DFT results

With MACE-MPA-0 (machine-learned potential), we obtain for Nb₂FeMn (Fm3̄m) a unit cell volume of 231.8 Å³ and a number of atoms in the cell of 16.
Calculations on alpha-Cd₃As₂ (I4₁/acd) with DFT (PBEsol) yield a unit cell volume of 4038 Å³ and a number of formula units Z of 32.
With SevenNet-0 (machine-learned potential), we obtain for YInSi2O7 (C2) a unit cell volume (22 atoms) of 283.2 Å³ and a volume per atom of 12.87 Å³.
With r2SCAN meta-GGA, we obtain for BaIrSi (Cmce) a unit cell volume of 632.6 Å³, a number of atoms in the cell of 24 and a volume per atom of 26.36 Å³.
Calculations on Li₂NdAgBi (P4/nmm) with r2SCAN meta-GGA yield a unit cell volume (10 atoms) of 221.7 Å³.
Calculations on TaIr₃O₈ (R3̄) with r2SCAN meta-GGA yield a unit cell volume (hexagonal axes) of 358.9 Å³ and a number of formula units Z of 3.
With r2SCAN meta-GGA, we obtain for dolomite-type SrSn(BO3)2 (R-3) a unit cell volume (hexagonal axes, 30 atoms) of 357.6 Å³.
Calculations on In2Ga4AsPSb4 (Cm) with DFT (PBEsol) yield a unit cell volume (24 atoms) of 674.7 Å³.
Calculations on PaIrIn (P6̄2m) with r2SCAN meta-GGA yield a unit cell volume (Z = 3) of 190.9 Å³.
With DFT-LDA, we obtain for NbWSbP (Imm2) a unit cell volume (8 atoms) of 138.7 Å³.
With r²SCAN+rVV10, we obtain for BaPtBe (Cmce) a unit cell volume (24 atoms) of 568.8 Å³.
With SevenNet-0 (machine-learned potential), we obtain for Cs₂AuAs (Cmcm) a unit cell volume (16 atoms) of 626.3 Å³ and a volume per atom of 39.14 Å³.
With PET-OMAD-S+D3(BJ) (machine-learned potential), we obtain for Li₂TlGaTe₄ (I4̄) a unit cell volume (Z = 2) of 474.5 Å³.
Calculations on In₃GaAlSb₅ (R3m) with MACE-MPA-0+D3(BJ) (machine-learned potential) yield a unit cell volume (hexagonal axes, 30 atoms) of 968.6 Å³ and a volume per atom of 32.29 Å³.
Calculations on Mn2YBiO6 (R3) with r2SCAN meta-GGA yield a unit cell volume (hexagonal axes) of 353.9 Å³ and a number of atoms in the cell of 30.
Calculations on KSe₈ (I4/mmm) with mBEEF yield a unit cell volume (Z = 2) of 670.8 Å³ and a volume per atom of 37.27 Å³.
Calculations on Pd₂AuSn₂ (P3m1) with PET-OMat-S (machine-learned potential) yield a unit cell volume (5 atoms) of 101.0 Å³.
Calculations on IrCo (C2/m) with DFT (PBEsol) yield a unit cell volume of 97.59 Å³ and a number of atoms in the cell of 8.
With r²SCAN+U, we obtain for CoWO₃(BO₃) (P3̄) a unit cell volume of 366.8 Å³ and a number of formula units Z of 4.
With MACE-MPA-0 (machine-learned potential), we obtain for TiRhCoNi (Pmmm) a unit cell volume of 50.95 Å³ and a number of atoms in the cell of 4.
With BLYP, we obtain for gamma-TiAl (P4/mmm) a unit cell volume (Z = 1) of 33.40 Å³.
With PET-OMat-S (machine-learned potential), we obtain for Pt4I3Br5 (P1) a unit cell volume (12 atoms) of 432.8 Å³.
With DFT (PBEsol), we obtain for TiPdS₂ (P6̄m2) a unit cell volume (Z = 1) of 68.52 Å³.
Calculations on AgInS₂ (R3̄m) with r2SCAN meta-GGA yield a unit cell volume (hexagonal axes, Z = 3) of 239.5 Å³.